DFT results

TiSnS$_{4}$ (space group C2/m)
functional: r2SCAN+D3(BJ)
mean S–neighbor distance (3 nearest neighbors): 2.501 Å